1. intermetallic Sc4Co3Pt (space group R-3m): r2SCAN formation energy from the elements -0.59 eV atom⁻¹
2. Hf2Au3 (space group I4/mmm): r2SCAN formation energy from the elements -0.54 eV atom⁻¹
3. TiZnGa2 (space group P4/mmm): HSE06 formation energy from the elements -0.41 eV atom⁻¹
4. barium tantalum oxide Ba4Ta6O13 (space group I4/mmm): r2SCAN formation energy from the elements -2.90 eV atom⁻¹
5. EuGeMn2N (space group Cmcm): r2SCAN formation energy from the elements -0.75 eV atom⁻¹
6. AgCuZnSnS4 (space group I-42m), configurationally random alloy: r2SCAN formation energy from the elements -0.52 eV atom⁻¹
7. strontium palladium zinc phosphide Sr2Pd7ZnP3 (space group I-4m2): r2SCAN formation energy from the elements -0.81 eV atom⁻¹
8. CuS3Se (space group P21): r2SCAN+rVV10 formation energy from the elements -0.09 eV atom⁻¹
9. intermetallic MnPd4Pt4 (space group I4/mmm): r2SCAN formation energy from the elements -0.22 eV atom⁻¹
10. intermetallic BaIn2 (space group P6/mmm): SevenNet-l3i5 (machine-learned potential) formation energy from the elements -0.45 eV atom⁻¹
11. iridium ruthenium selenide Ir3RuSe8 (space group R-3): PBEsol formation energy from the elements -0.34 eV atom⁻¹
12. intermetallic Ag5Pd5Sn2 (space group Pmmm), ordering with Pmmm symmetry, 67% of pairs unlike: WC (remark: doubtful: it includes the strain energy of another functional's geometry) formation energy from the elements -0.20 eV atom⁻¹
13. yttrium copper arsenide YCuAs (space group P63/mmc): optB88-vdW formation energy from the elements -0.88 eV atom⁻¹
14. rubidium bismuth tin chloride RbBiSn2Cl8 (space group P-1): r2SCAN+rVV10 formation energy from the elements -1.38 eV atom⁻¹
15. titanium iron arsenide Ti10FeAs5 (space group I422): r2SCAN formation energy from the elements -0.85 eV atom⁻¹
16. C4In8S2SeTe (space group Imm2): r2SCAN formation energy from the elements 0.36 eV atom⁻¹
17. MoNi2Zn (space group P4/mmm): WC (remark: doubtful: it includes the strain energy of another functional's geometry) formation energy from the elements -0.17 eV atom⁻¹
18. palladium selenide Pd3Se (space group Cmcm): HSE06 formation energy from the elements -0.35 eV atom⁻¹
19. Co2S3Se3V2 (space group Pm): LDA (remark: doubtful: it includes the strain energy of another functional's geometry) formation energy from the elements -0.73 eV atom⁻¹
20. intermetallic Ti2CuSn (space group P4/mmm): r2SCAN formation energy from the elements -0.28 eV atom⁻¹
21. Zr2CS (space group R3m): OFR2 formation energy from the elements -1.53 eV atom⁻¹
22. Al4AsBi3 (space group R3m): optPBE-vdW formation energy from the elements -0.09 eV atom⁻¹
23. Lu5Si3 (space group P63/mcm): MACE-MPA-0 (a learned potential that was trained on PBE), at its own relaxed structure and not DFT's formation energy from the elements -0.71 eV atom⁻¹
24. cesium sodium antimonide CsNa2Sb (space group R3m): r2SCAN formation energy from the elements -0.54 eV atom⁻¹